Computed values

Crystal	Symmetry	Functional	Real part of the dielectric function at 633 nm	Im(ε) at 633 nm
Ti2Co3Ge2	R3m	r²SCAN	20	26
Y₈SiTe₄Se₃	R3̄m	r2SCAN+rVV10	1.1	6.5
La₆PTe₃S₂	C2/m	r2SCAN+rVV10	1.0	2.4
Os₂MnAl	Fm3̄m	r²SCAN	16	31
Y₂PtCu₃Ge₄	P4̄m2	r²SCAN	-3.5	16
BaCuMg₂Se₄	Cmcm	r²SCAN	3.8	1.7
Y₂RhIrGa₂	Pmc2₁	r²SCAN	5.5	18
SrZr₅N₇	Cmcm	r²SCAN	5.9	0.98
YbPd	Pm-3m	r²SCAN	-13	11
La3Cu2Al3	Cmcm	r²SCAN	-1.7	23
Ti₂MnIr₂ZnAl₂	P4̄m2	r²SCAN	20	22
ScCuAuAl	F-43m	r²SCAN	-5.0	17
TaNbCrFe	F4̄3m	r²SCAN	9.6	43
Nb₄SnB₂As	P6̄m2	r²SCAN	4.3	21
Mg4PtSi2	R-3m	r²SCAN	6.0	12
Nb6MoRu5	Immm	r²SCAN	12	34
BaAu2Ge	I-4m2	r²SCAN	14	18
InBi	Immm	r2SCAN+rVV10	-29	39
D022-TiGa₃	-	r²SCAN	18	21
Ca₂Pd₄As₃	I4̄m2	r²SCAN	-2.7	14
MgHfZn₁₁	C2/m	r²SCAN	5.0	38
ScMo₁₃P₉	P6̄m2	r²SCAN	3.7	25
Mg₂AgAl	Amm2	r²SCAN	-23	27
Cu₂Au₃Zn	Cmmm	r²SCAN	-14	3.5
Ag₂HgSnSe₂S₂	Fmm2	r2SCAN+rVV10	7.6	4.8
HoH₃	P3̄c1	r²SCAN	8.9	0.34
BaSrAu₂In₂	P3̄m1	r²SCAN	-9.5	13
Ti2CrGa	P4/mmm	r²SCAN	14	22
La₆Mg₂CO	Fm3̄m	r²SCAN	-5.7	18
NbFe6Ge6	P6/mmm	r²SCAN	9.8	29
Zr₃Zn₂Al	P4/mmm	r²SCAN	-0.31	20
Nb4Re	R-3m	r²SCAN	-4.0	25